DFT results

Calculations on the H interstitial in AgCuAuTaTe₄ [P-42m] with r2SCAN+rVV10, against HSE06's band edges yield a donor energy level below the bottom of the conduction band of 1.10 eV, an acceptor ionization energy ΔE_A from the valence band edge of 0.32 eV, a deepest defect transition level, from the nearer of the VBM and CBM of 0.32 eV and a formation energy of H_i⁺ at the VBM of 1.50 eV.

With r2SCAN, against HSE06's band edges, we obtain for the H interstitial in HgBeTe₂ [I-42d] a donor energy level below the bottom of the conduction band of 0.84 eV, a deepest defect transition level, from the nearer of the VBM and CBM of 0.84 eV, an acceptor ionization energy ΔE_A from the valence band edge of 1.00 eV and a formation energy of H_i⁺ at the VBM of 1.04 eV.

With r2SCAN, against HSE06's band edges, we obtain for Mn incorporated on the Ge sublattice in Ba₅Ge₂N₆ [C2/c] a donor energy level below the bottom of the conduction band of 0.06 eV, an acceptor ionization energy ΔE_A from the valence band edge of 2.21 eV and a deepest defect transition level, from the nearer of the VBM and CBM of 1.03 eV.

Calculations on Cu incorporated on the Al sublattice in Y₄Al₂O₉ [P2₁/c] with r2SCAN, against HSE06's band edges yield a donor energy level below the bottom of the conduction band of 4.98 eV, an acceptor ionization energy ΔE_A from the valence band edge of 2.40 eV, a deepest defect transition level, from the nearer of the VBM and CBM of 2.40 eV, a defect-related photoluminescence (PL) peak energy of 2.53 eV and a classical capture barrier of 1.45 eV.

With r2SCAN, against HSE06's band edges, we obtain for Hg incorporated on the B sublattice in c-BN a donor energy level below the bottom of the conduction band of 4.64 eV, an acceptor ionization energy ΔE_A from the valence band edge of 1.97 eV and a deepest defect transition level, from the nearer of the VBM and CBM of 1.97 eV.

With r2SCAN, against HSE06's band edges, we obtain for Al on Ti's site in Ti3SnO8 [Immm] a donor energy level below the bottom of the conduction band of 3.00 eV, a deepest defect transition level, from the nearer of the VBM and CBM of 0.38 eV and an acceptor ionization energy ΔE_A from the valence band edge of 0.38 eV.

With r2SCAN, against HSE06's band edges, we obtain for a Zn interstitial in ZnSnAsP [I2₁2₁2₁] a donor energy level below the bottom of the conduction band of 0.13 eV and a deepest defect transition level, from the nearer of the VBM and CBM of 0.46 eV.

Calculations on Ag incorporated on the In sublattice in In₄Sn₃O₁₂ [P-1] with r2SCAN, against HSE06's band edges yield a donor energy level below the bottom of the conduction band of 1.61 eV, an acceptor ionization energy ΔE_A from the valence band edge of 2.13 eV and a deepest defect transition level, from the nearer of the VBM and CBM of 1.15 eV.

Calculations on the Cu interstitial in ordered In₀.₅Al₀.₅N [Pmc2₁] with a hydrogen-like model (on r2SCAN's band mass) (remark: a hydrogen-like estimate) yield a donor energy level below the bottom of the conduction band of 0.03 eV.

Calculations on Si incorporated on the P sublattice in ordered AlAs₀.₂₅P₀.₇₅ [P6₃mc] with r2SCAN, against HSE06's band edges yield a donor energy level below the bottom of the conduction band of 2.29 eV, an acceptor ionization energy ΔE_A from the valence band edge of 0.67 eV, a deepest defect transition level, from the nearer of the VBM and CBM of 0.67 eV, a peak position of the acceptor luminescence band of 1.58 eV and a classical capture barrier of 3.03 eV.

Calculations on Cu incorporated on the Zn sublattice in Zn₃BeO₄ [I-42m] with r2SCAN, against HSE06's band edges yield a donor energy level below the bottom of the conduction band of 2.75 eV, an acceptor ionization energy ΔE_A from the valence band edge of 2.88 eV and a deepest defect transition level, from the nearer of the VBM and CBM of 0.64 eV.

With a hydrogen-like model (on r2SCAN's band mass), we obtain for the H interstitial in c-Zr₃N₄ [I-43d] (remark: a hydrogen-like estimate) a donor energy level below the bottom of the conduction band of 0.00 eV and a deepest defect transition level, from the nearer of the VBM and CBM of 0.00 eV.